Calculated properties

Zr₄Se [P2/c, monoclinic] by r²SCAN, intrinsic part, bands filled at 300 K -> r²SCAN intrinsic SHC for a spin current polarized along its flow direction 40 ħ/e S/cm, spin Hall conductivity (r2SCAN) -56 ħ/e S/cm
SrGe₂ (strontium digermanide) [P3̄m1, trigonal] by r²SCAN, intrinsic part, bands filled at 300 K -> r²SCAN intrinsic SHC for a spin current polarized along its flow direction 13 ħ/e S/cm, spin Hall conductivity (r2SCAN) 35 ħ/e S/cm